First-principles data

When BaSrBi₄S₁₂ (C2/m) is calculated with GGA-PBEsol, the cell volume V (36 atoms) is 1012 Å³ and the volume per atom is 28.11 Å³.
When AlLuO₃ (P3m1) is calculated with revPBE, the cell volume V is 62.51 Å³ and the number of atoms in the cell is 5.
When CdHgZnSe₃ (P3m1) is calculated with Stillinger-Weber (force field), the cell volume V is 156.2 Å³ and the number of atoms in the cell is 6.
We ran r²SCAN on Fe3GaN (R-3m) and found that its cell volume V (hexagonal axes, 15 atoms) is 167.1 Å³ and its volume per atom is 11.14 Å³.
When yttrium hypocarbide (Y₂C) (Cmcm) is calculated with AM05, the cell volume V is 273.6 Å³ and the number of atoms in the cell is 12.
We ran GGA-PBE on MgSn₃Ge₂Si₂N₈ (P1) and found that its cell volume V is 212.1 Å³, its number of atoms in the cell is 16 and its volume per atom is 13.26 Å³.
When TiNb3Re4C2 (P4mm) is calculated with r²SCAN, the cell volume V is 139.2 Å³ and the number of formula units Z is 1.
When BaAg₂GaSn (P4/nmm) is calculated with r²SCAN, the cell volume V (10 atoms) is 250.7 Å³ and the volume per atom is 25.07 Å³.
When niobium(III) nitride (NbN) (I4₁md) is calculated with CHGNet 0.3.0+D3(BJ) (machine-learned potential), the cell volume V (8 atoms) is 86.93 Å³.
When HfScCo₄Si₄ (Cmmm) is calculated with GGA-PBEsol, the cell volume V is 261.9 Å³ and the number of formula units Z is 2.
We ran GGA-PBE on Sb₃O₄Cl (P2/c) and found that its cell volume V (16 atoms) is 307.8 Å³.
We ran r2SCAN+rVV10 on La₄Pt₂Bi (Cmcm) and found that its cell volume V (28 atoms) is 887.3 Å³.
We ran r2SCAN+rVV10 on Cd₃Be₁₁Te₁₄ (P-4m2) and found that its cell volume V is 695.8 Å³ and its number of formula units Z is 1.
When CoNiP (F-43m) is calculated with r²SCAN, the cell volume V is 137.5 Å³, the number of atoms in the cell is 12 and the volume per atom is 11.46 Å³.
When C₈H₆CuN₈ (C2/c) is calculated with r2SCAN+rVV10, the cell volume V (Z = 4) is 1110 Å³ and the volume per atom is 12.07 Å³.
When Mg3Pt4Al (I4/mmm) is calculated with r²SCAN, the cell volume V (16 atoms) is 241.9 Å³.
We ran r2SCAN+rVV10 on HoAsSe (Pnma) and found that its cell volume V is 261.0 Å³ and its number of formula units Z is 4.
We ran GGA-PBEsol on SiGe2N4 (P21/m) and found that its cell volume V is 163.8 Å³ and its number of atoms in the cell is 14.
When In₃BAs₄ (Cm) is calculated with PET-MAD-S 1.6 (machine-learned potential), the cell volume V (16 atoms) is 385.9 Å³.
We ran r²SCAN on Mo₄B (Pmmn) and found that its cell volume V (Z = 8) is 540.4 Å³.
When ZrTi₂Ta₆ (C2/m) is calculated with SOGGA11, the cell volume V (Z = 2) is 340.3 Å³ and the volume per atom is 18.90 Å³.
When Ba2Ge5N8 (Pmn21) is calculated with r2SCAN+rVV10, the cell volume V is 430.2 Å³ and the number of formula units Z is 2.
When Sc₆ZnTe₂ (P-62m) is calculated with r²SCAN, the cell volume V (Z = 1) is 200.8 Å³.
We ran GGA-PBEsol on Pb₂MgZnS₄ (Pm) and found that its cell volume V is 210.9 Å³ and its number of formula units Z is 1.